DFT results

PBEsol predicts that Pt3CuAl4 (space group Pmmm) (remark: doubtful: two programs disagree under PBEsol) has a refractive index at a wavelength of 193 nm of 1.668.